Within r2SCAN, rhombohedral Al3Co4Ti (space group R-3m, #166) is found to have a spin polarisation of the current, negative for the minority spin of 0.00 %, a lowest plasma frequency of any direction of 3.17 eV, a highest plasma frequency of any direction of 3.58 eV, a resistivity times mean free path of 18.3 10⁻¹⁶ Ω m², a resistivity times mean free path, along the best axis of 17.3 10⁻¹⁶ Ω m² and a resistivity times mean free path, along the worst axis of 20.6 10⁻¹⁶ Ω m².
Th5BS4 (space group I4/m) was studied in r2SCAN, where its spin polarisation of the current, negative for the minority spin equals 0.00 %, its lowest plasma frequency of any direction equals 3.64 eV, its highest plasma frequency of any direction equals 5.01 eV, its resistivity times mean free path equals 17.2 10⁻¹⁶ Ω m², its resistivity times mean free path, along the best axis equals 12.5 10⁻¹⁶ Ω m² and its resistivity times mean free path, along the worst axis equals 21.1 10⁻¹⁶ Ω m².
orthorhombic silicon diphosphide (space group Pnnm, #58) was studied in r2SCAN, where its spin polarisation of the current, negative for the minority spin equals 0.00 %, its lowest plasma frequency of any direction equals 2.63 eV, its highest plasma frequency of any direction equals 4.28 eV, its resistivity times mean free path equals 31.4 10⁻¹⁶ Ω m², its resistivity times mean free path, along the best axis equals 23.2 10⁻¹⁶ Ω m² and its resistivity times mean free path, along the worst axis equals 53.0 10⁻¹⁶ Ω m².
tetragonal InNi2Ti2 (space group P4/mbm, #127) was studied in r2SCAN, where its spin polarisation of the current, negative for the minority spin equals 0.00 %, its lowest plasma frequency of any direction equals 2.06 eV, its highest plasma frequency of any direction equals 5.24 eV, its resistivity times mean free path equals 15.6 10⁻¹⁶ Ω m², its resistivity times mean free path, along the best axis equals 7.3 10⁻¹⁶ Ω m² and its resistivity times mean free path, along the worst axis equals 35.9 10⁻¹⁶ Ω m².
Within r2SCAN, hexagonal BaPt (space group P63/mmc, #194) is found to have a spin polarisation of the current, negative for the minority spin of 0.00 %, a lowest plasma frequency of any direction of 2.23 eV, a highest plasma frequency of any direction of 2.61 eV, a resistivity times mean free path of 50.1 10⁻¹⁶ Ω m², a resistivity times mean free path, along the best axis of 47.8 10⁻¹⁶ Ω m² and a resistivity times mean free path, along the worst axis of 51.3 10⁻¹⁶ Ω m².
Within r2SCAN, hexagonal CuPt3Y2 (space group P63/mmc, #194) is found to have a spin polarisation of the current, negative for the minority spin of 0.00 %, a lowest plasma frequency of any direction of 2.74 eV, a highest plasma frequency of any direction of 4.13 eV, a resistivity times mean free path of 21.7 10⁻¹⁶ Ω m², a resistivity times mean free path, along the best axis of 13.6 10⁻¹⁶ Ω m² and a resistivity times mean free path, along the worst axis of 30.8 10⁻¹⁶ Ω m².
tetragonal Co2Pt3 (space group I4/mmm, #139) was studied in r2SCAN, where its spin polarisation of the current, negative for the minority spin equals 42 %, its lowest plasma frequency of any direction equals 5.12 eV, its highest plasma frequency of any direction equals 7.23 eV, its resistivity times mean free path equals 7.8 10⁻¹⁶ Ω m², its resistivity times mean free path, along the best axis equals 6.3 10⁻¹⁶ Ω m² and its resistivity times mean free path, along the worst axis equals 15.0 10⁻¹⁶ Ω m².